PET-MAD-S 1.6 (machine-learned potential) gives LaBN2 (space group R-3m) a frequency of the lowest Γ-point optical mode (negative values denote imaginary frequencies) of 207.1 cm-1, a mean κ_lat (T = 300 K) of 17.20 W m⁻¹ K⁻¹, an in-plane (⊥ c) lattice thermal conductivity at 300 K of 17.30 W m⁻¹ K⁻¹, a c-axis lattice thermal conductivity at 300 K of 16.99 W m⁻¹ K⁻¹ and a κl,avg (300 K, no isotope scattering) of 17.27 W m⁻¹ K⁻¹. DFT-r2SCAN gives orthorhombic Y2Ga3Si (space group Pmm2) a mean Y Bader volume of 16.6 Å³, a mean Ga Bader volume of 21.6 Å³ and a mean Si Bader volume of 23.2 Å³.